Computed values

GeOs₄Si₃ (P2₁) by DFT (r2SCAN) => net magnetic moment 0.00 μB/formula unit
Hf₂₂MgN₁₆O₂₄U (P1) by r²SCANh => net magnetic moment 0.00 μB/formula unit
InLi₂O (P3̄m1) by DFT (r2SCAN) => net magnetic moment 0.00 μB/formula unit
RhIrZn2 (R-3m) by DFT (r2SCAN) => net magnetic moment 0.00 μB/formula unit
beta-BiI (C2/m) by r²SCAN+rVV10 => net magnetic moment 0.00 μB/formula unit
MgMnTi4O8 (F-43m) by DFT-PBE (remark: another spin order may be lower) => net magnetic moment 2.54 μB/formula unit
Sr2CoN2O8 (C2/m) by DFT (r2SCAN) (remark: another spin order may be lower) => net magnetic moment 3.00 μB/formula unit
GeTe₂ (P2₁/c) by r²SCAN+rVV10 => net magnetic moment 0.00 μB/formula unit
HfTa2Co2CuInSn2 (Imm2) by DFT (r2SCAN) => net magnetic moment 0.00 μB/formula unit
CuPb₂Tl₂ (P4bm) by DFT (r2SCAN) => net magnetic moment 0.00 μB/formula unit
Ca₂Ni₃ (P3̄m1) by r²SCAN+rVV10 (remark: the magnetic order is undecided) => net magnetic moment 0.57 μB/formula unit
BiCsK₂O₃ (P2₁3) by hybrid DFT (HSE06) => net magnetic moment 0.00 μB/formula unit
Hg₇Ni₂Pb₅Rh₄ (Cm) by r²SCAN+rVV10 => net magnetic moment 0.00 μB/formula unit
α-GeTe by rev-vdW-DF2 => net magnetic moment 0.00 μB/formula unit
B₂BeW₂ (Immm) by DFT (r2SCAN) => net magnetic moment 0.00 μB/formula unit
wolframite-type MnReO4 (P2/c) by r²SCAN+U => net magnetic moment 0.00 μB/formula unit
Be₁₁Se₁₂Yb (P3̄1m) by hybrid DFT (HSE06) => net magnetic moment 0.00 μB/formula unit
Br₈KPuSr₂ (P2/m) by r²SCAN+U => net magnetic moment 5.00 μB/formula unit
NiSiV (Pnma) by DFT (r2SCAN) => net magnetic moment 0.00 μB/formula unit
Mo₂Re₂S₃Te₅ (P3m1) by HSE03 (remark: another spin order may be lower) => net magnetic moment 0.94 μB/formula unit
CuIn₂P₅ (I4̄) by DFT (r2SCAN) => net magnetic moment 0.00 μB/formula unit
C₄N₄NiPb (P2/c) by r²SCAN+rVV10 => net magnetic moment 0.00 μB/formula unit
C₃N₆Sc₂ (P6₃22) by DFT (r2SCAN) => net magnetic moment 0.00 μB/formula unit
F₆RbSb (R3̄) by DFT (r2SCAN) => net magnetic moment 0.00 μB/formula unit